Within r2SCAN+U+rVV10, MgNiI4 (magnesium nickel iodide) (P2/m) is found to have a magnetic moment of 0.00 μB/formula unit.